First-principles data

Formula, Symmetry, Functional, net magnetization [Bohr magnetons per atom]
Hf1 La2 Se5, No. 55, r²SCAN, 0.00
Ag1 Ba1 Sb2, No. 139, r²SCAN, 0.00
Cs2 F4 O1 Ti1, No. 99, r²SCAN+rVV10, 0.00
ScRh2P, Pnma, GGA-PBE, 0.00
F4 Mn1 Rb1, No. 148, GGA-PBE, 0.67
Cu2 Si2 Zr1, No. 139, r²SCAN, 0.00
KMo6S8, R-3, r²SCAN, 0.09
BaLa2O4, Fd-3m, r²SCAN, 0.00